Task: estimate the r2SCAN + spin-orbit coupling result for tetragonal Cu2 Nb1 Ni9 [P4/mmm, no. 123].
Answer: magnetic hardness parameter 1.92, bound on the energy product 17 kJ/m³ and spin magnetisation 0.29 T